Simulation summary

PtTeS/WSe₂ bilayer by r²SCAN+rVV10 with HSE06 band edges (remark: unreliable, as it has next to no gap; this method failed a lab check: barrier for holes) → hole barrier from the lower sheet into the upper 1.053 eV